DFT results

r2SCAN+rVV10 with HSE06 band edges gives In vacancy in AgIn3P2Te2 (P-4m2) (site 2f at 0.5 0.5 0.28, in the growth that favours it most) (remark: further charges may be stable) a formation energy with Fermi level at valence band top (charge -2) of 2.94 eV and a formation energy with Fermi level at valence band top (charge -3) of 4.02 eV.

r2SCAN with HSE06 band edges predicts that a fluorine substitutional on oxygen (F_O) in Ba3Ti2O7 (Fmm2) (site 8c at 0 0.19 0.51, in the growth that favours it most) (remark: further charges may be stable) has a formation energy with Fermi level at valence band top (charge +1) of -3.54 eV.

r2SCAN with HSE06 band edges gives a fluorine substitutional on oxygen (F_O) in Ba(OH)Br (Pnma) (in the growth that favours it most) a formation energy with Fermi level at valence band top (charge 0) of 3.39 eV and a formation energy with Fermi level at valence band top (charge -1) of 6.57 eV.

r2SCAN+rVV10 with HSE06 band edges gives a tungsten substitutional on tantalum (W_Ta) in sulvanite-type Cu3TaTe4 (in the growth that favours it most) a formation energy with Fermi level at valence band top (charge +1) of -0.43 eV and a formation energy with Fermi level at valence band top (charge -1) of 2.23 eV.

r2SCAN+rVV10 with HSE06 band edges gives Zn on P's site in Sr2ZnP2 (Cmc21) (site 4a at 0 0.17 0.72, in the growth that favours it most) (remark: further charges may be stable) a formation energy with Fermi level at valence band top (charge -3) of 6.05 eV.

r2SCAN+rVV10 with HSE06 band edges gives the bismuth vacancy (V_Bi) in orthorhombic Bi2Se3 (site 4c at 0.01 0.25 0.17, in the growth that favours it most) a formation energy with Fermi level at valence band top (charge -3) of 3.33 eV.

r2SCAN with HSE06 band edges gives the oxygen vacancy (V_O) in K2(OH)Br (P21/m) (in the growth that favours it most) (remark: further charges may be stable) a formation energy with Fermi level at valence band top (charge +2) of -2.94 eV, a formation energy with Fermi level at valence band top (charge +1) of -0.76 eV and a formation energy with Fermi level at valence band top (charge 0) of 0.35 eV.

r2SCAN with HSE06 band edges gives a nitrogen substitutional on oxygen (N_O) in rhombohedral BiAlO3 (R3c) (in the growth that favours it most) a formation energy with Fermi level at valence band top (charge +3) of 0.86 eV, a formation energy with Fermi level at valence band top (charge +2) of 1.85 eV, a formation energy with Fermi level at valence band top (charge 0) of 3.79 eV and a formation energy with Fermi level at valence band top (charge -1) of 5.40 eV.